{"compound": "Ag2Ba5Li3Te5F5", "space_group": "P2/c", "method": "HSE06", "total magnetic moment per formula unit [μB]": 0.00}